First-principles data

In experiments on CoNi (Fm-3m), the ordered moment is 1.8 μB (for Co, neutron diffraction). LDA (VWN) predicts that CoNi (P4/mmm) (3 + 3 superlattice) has an electronic density of states near the Fermi level (within about 0.4 eV) of 1.310 states/eV per atom, an electron spin polarization in an energy window around E_F of -52.69 % and a largest local magnetic moment (spin contribution) of 1.636 μB.

HSE12s gives InAgCu2Sn8 (I4/mmm) an electronic density of states near the Fermi level (within about 0.4 eV) of 0.367 states/eV per atom.

PBEsol gives a neutral Sc vacancy (8-fold site) in Sc4Ag2CuAl (R-3m) (32-atom cell) an electronic density of states near the Fermi level (within about 0.4 eV) of 0.880 states/eV per atom.

N12 gives Mg2FeCu7In2 (Pm) (well-separated dopants) an electronic density of states near the Fermi level (within about 0.4 eV) of 0.568 states/eV per atom, an electron spin polarization in an energy window around E_F of -25.75 %, a total magnetic moment per cell of 4.34 μB and a largest local magnetic moment (spin contribution) of 2.238 μB.